At the r²SCAN+rVV10 level, the (010) surface of K2Te3 (Cmc21) shows a surface formation energy of 0.29 J m-2.

At the r2SCAN meta-GGA level, a (201)-oriented FeMn₄N₆Zn surface (C2/m) shows a surface formation energy of 1.26 J m-2.

According to PET-OMat-S (machine-learned potential), Ba₂O₆RuSr (I4/m) (-1.5% biaxial strain in the (001) plane, other dimensions held) (remark: not the ground state; without LO-TO splitting) has a maximum zone-center phonon frequency (no LO-TO splitting) of 712 cm⁻¹.

According to r2SCAN meta-GGA, VW (Pm-3m) has a single-crystal elastic constant C11 of 386 GPa, a single-crystal elastic constant C12 of 195 GPa and a single-crystal elastic constant C44 of 43.9 GPa.

At the HSE06 + SOC level, conduction-band electrons in AgAsRb₂S₄ (P1̄) shows a Seebeck coefficient S at T = 900 K and doping concentration 1e+18 cm⁻³ of -629 uV/K, a Seebeck coefficient S at T = 900 K and doping concentration 1e+19 cm⁻³ of -432 uV/K, a Seebeck coefficient S at T = 900 K and doping concentration 1e+20 cm⁻³ of -247 uV/K and a Seebeck coefficient S at T = 900 K and doping concentration 1e+21 cm⁻³ of -104 uV/K.

At the r²SCAN+rVV10 level, the Cu₃Sn(100)/Lu₂WO₆(101) interface shows a shortest distance across the interface of 2.05 Å and an interfacial dipole energy of 0.25 eV.

At the r²SCAN with HSE06 band edges level, Ta₅Si₃ deposited on Si(100), with segregated As (remark: this method failed its lab check) shows a barrier height ΦBn of 0.40 eV and a barrier height ΦBp of 0.72 eV.

According to HSE06 hybrid DFT, Ba2SrCaO4 (P2/m) has a calculated smallest valence-to-conduction band separation at the same k-point of 3.75 eV and a calculated Eg^SOC of 3.70 eV.

According to r2SCAN meta-GGA, NaAlSiO4 (P213) (remark: has imaginary modes) has a minimum phonon frequency (negative if imaginary) of -43 cm⁻¹, a phonon cut-off frequency ν_max of 1163 cm⁻¹ and a highest LO phonon frequency at Γ of 1163 cm⁻¹.

At the DFT (PBEsol) level, GeHfPd (F4̄3m) shows a static εr of 21.9.

According to r²SCAN and r²SCAN+rVV10, NaRbS (P4/nmm) has a largest ωLO among the polar modes of 279 cm⁻¹.

At the r²SCAN+rVV10 level, In₂RhRu (Fm3̄m) shows a net magnetic moment μ of 0.00 Bohr magnetons per atom.

According to r2SCAN meta-GGA, BaIr₄S₈ (C2/m) has an electron m* (∥ b) of 1.6 m_e, an effective mass mn* for electrons 15° away from the c axis of 2.0 m_e and a conduction-band effective mass 15° off the bc-plane normal of 3.0 m_e.

According to r2SCAN meta-GGA, Co₂La₃Y (C2/m) has an average volume per atom of 28.7 Å3/atom.

At the r²SCAN with HSE06 band edges level, Li_Ca in Ca₂O₁₀Si₂SnTi (P1̄) shows a (0/-1) charge transition level above the VBM of 1.51 eV and a (0/-1) charge transition level below the CBM of 3.53 eV.

At the r2SCAN meta-GGA level, Cr₂NbO₈Ti (C222) (at 6 GPa) shows a maximum first-shell O–neighbour separation r_max of 1.996 Å and a volume change of -2.974 %.